Calculated properties

Compound & Space group & Case & Theory & Remark & Result & experiment \\
\hline
triclinic C28H37N3O9 & P1 & - & r2SCAN+rVV10 & - & hole eff. mass (a direction) 18 m_e & - \\
monoclinic Li2PbGeTe4 & Cm & - & r2SCAN+rVV10 & - & main component V_zz of the EFG tensor at Li 0.145 ×10²¹ V/m²; electric field gradient asymmetry η at the lithium nucleus 0.10; absolute value of the nuclear quadrupole coupling constant of lithium 0.141 MHz; frequency of the uppermost Li NQR line 0.070 MHz; main component V_zz of the EFG tensor at Pb 7.83 ×10²¹ V/m²; electric field gradient asymmetry η at the lead nucleus 0.42 & - \\
triclinic IrTeSe2 & P1 & - & r2SCAN meta-GGA & - & CIELAB lightness L* 73; a* value -1; b* 1; C*_ab 2 & - \\
orthorhombic Y2Pd5Au & Pbam & - & r2SCAN meta-GGA & - & interband imaginary permittivity ε″ at 3 eV 20; interband imaginary permittivity ε″ at 5 eV 9.8 & - \\
orthorhombic Na2CuScF7 & Pnma & - & r2SCAN meta-GGA & - & E above hull 13 meV atom⁻¹; energy of cohesion 4.62 eV/atom; theoretical density 3.46 g/cc & - \\
tetragonal MnGeO4(310) slab & I4_1md & - & r2SCAN+U & may be polar & surface energy 1.38 J m-2 & - \\
orthorhombic Nb4B & Pmmn & - & r2SCAN meta-GGA & - & theoretical density 8.27 g/cc; E_compound − E_competing phases 26 meV atom⁻¹; energy of cohesion 6.71 eV/atom; density of states at the Fermi level 0.91 per eV per atom & - \\
filled skutterudite LaFe4As12 & - & - & r2SCAN meta-GGA & - & magnetization M 0.06 μB per atom & saturation moment per atom 0.0071 μB (filled skutterudite, polycrystal) \\
Zr2Pt9Cu & P4/mmm & - & r2SCAN meta-GGA & - & K_0 238 GPa & - \\
CdSiAsP & Cc & at 300 K & r2SCAN meta-GGA & - & frequency ω at which the normalized cumulative κ_L of 100 nm grains reaches 50% 51 cm-1; frequency ω at which the normalized cumulative κ_L of 100 nm grains reaches 90% 168 cm-1 & - \\
tetragonal Cd2PI & I-42d & - & perturbation theory (r2SCAN) & - & electronic dielectric constant supplied to AMSET 6.2 & - \\
monoclinic Rb2NbI4Cl2 & C2/m & - & r2SCAN+rVV10 & - & calculated lowest direct bandgap 0.74 eV; calculated E_g (with SOC) 0.70 eV & - \\
orthorhombic Ca2ZnO3 & Cmc2_1 & temp. 300 K & r2SCAN meta-GGA & - & κ_L,a 7.8 W/(m K); b-axis lattice thermal conductivity 8.8 W/(m K); c-axis phonon thermal conductivity k_ph 18 W/(m K) & - \\
chalcopyrite Ga0.5Al0.5As & - & vacancy on the aluminum sublattice (VAl) & r2SCAN with HSE06 band edges & further charges may be stable & ZPL for capture of a valence-band hole (initial charge state -3) 1.21 eV; lattice reorganization energy λ (h⁺ capture, initial q = -3) 0.14 eV; ⟨ħω⟩ (h⁺ capture, initial q = -3) 21 meV; lower limit on the Huang–Rhys factor for hole capture by a center of charge -3 6.3; crossing-point barrier for nonradiative multiphonon hole capture by the center in charge state -3 2.16 eV; luminescence band maximum for radiative capture of a hole by the defect with charge -3 1.08 eV & - \\
orthorhombic Sr2MgAsP & Cmc2_1 & - & r2SCAN+rVV10 shifted to the HSE06 gap & - & calculated optical absorption onset relative to E_g 0.26 eV; direct absorption onset at α = 10 μm⁻¹ 2.76 eV; α at 589 nm (direct transitions only) 0.00 per μm; ideal solar cell efficiency for a 0.5 μm thick absorber with direct absorption only 15.4 % & - \\
Ca2RhPtN & P4/mmm & - & r2SCAN meta-GGA & - & calculated electronic band gap 0.00 eV & - \\
cubic Ta2MoAu & Fm-3m & - & BEEF-vdW & - & lowest Γ-point phonon frequency excluding acoustic modes (imaginary reported as negative) 115.5 cm-1 & - \\
rhombohedral Mn2Rh4GaGe & R-3m & - & r2SCAN + SOC & - & spin-only magnetisation 0.98 T & - \\
SrCoGa4 & Pmma & (101) surface, ending in half a plane of Ga over Sr & r2SCAN meta-GGA & - & electron work function 3.40 eV & - \\
amorphous In93Sn7 oxide & - & - & r2SCAN meta-GGA & a learned potential made the glass & static dielectric constant ε_0 15.915 & - \\
orthorhombic LuMn4Si3N & Cmcm & - & r2SCAN meta-GGA & - & site magnetic moment (max.) 2.64 Bohr magnetons; magnetic polarization J 1.04 T & - \\
monoclinic Hf2Zr3TiN6 & C2/m & - & r2SCAN meta-GGA & - & absolute value of the nuclear quadrupole coupling constant of titanium 0.734 MHz; frequency of the uppermost Ti NQR line 0.152 MHz & - \\
Ba8Rh2Pt & C2/m & - & r2SCAN+rVV10 & - & avg. Bader charge (Ba) 0.68 e; avg. Bader charge (Rh) -1.80 e; avg. Bader charge (Pt) -1.85 e & - \\
FeRuZn6 & Cmcm & - & GGA-PBEsol & - & calculated electronic band gap 0.00 eV & - \\
hexagonal RuB (ruthenium monoboride) & P6_3/mmc & - & optB88-vdW & - & electronic density of states near the Fermi level (within about 0.2 eV) 0.256 states/eV per atom; mean carrier speed at the Fermi energy 6.651 10⁵ m/s & - \\
trigonal PmGaTeO6 & P-31c & - & r2SCAN shifted to the HSE06 gap & - & n_o(589 nm) 1.89; n_c(589 nm) 1.88 & - \\
tetragonal Cu2GaAlSe4(103) slab & I-42m & top layer a half-occupied layer of Cu, then Se and Al, from the bulk band edges & r2SCAN meta-GGA & - & surface ionization potential (IP) 5.00 eV & - \\
orthorhombic Ba5Sr2Au & Cmc2_1 & - & r2SCAN meta-GGA & - & E above hull 62 meV atom⁻¹; energy of cohesion 2.32 eV/atom; theoretical density 4.04 g/cc; E_form (SOC) -0.178 eV/atom & - \\
monoclinic Ba6Bi2AsS & P2_1/c & - & r2SCAN+rVV10 & - & main component V_zz of the EFG tensor at Bi -12.8 ×10²¹ V/m²; electric field gradient asymmetry η at the bismuth nucleus 0.60; absolute value of the nuclear quadrupole coupling constant of bismuth 130 MHz; frequency of the uppermost Bi NQR line 21.1 MHz; main component V_zz of the EFG tensor at As 3.58 ×10²¹ V/m²; electric field gradient asymmetry η at the arsenic nucleus 0.98 & - \\
nitromagnesite (Mg(NO3)2·6H2O) & - & - & r2SCAN+rVV10 & - & electron effective mass along b 17 m_e; electron effective mass along a direction 4° from [10−1] 24 m_e; electron effective mass along a direction 5° from [101] 30 m_e & - \\
triclinic Ni2Mn3V(PO4)6 & P1 & - & r2SCAN+U & - & elastic stiffness C45 4.2 GPa; elastic stiffness C46 -4.5 GPa; elastic stiffness C56 14.1 GPa & - \\
RaSiO3 & C2/c & - & r2SCAN meta-GGA & - & formation enthalpy -3.17 eV/atom & - \\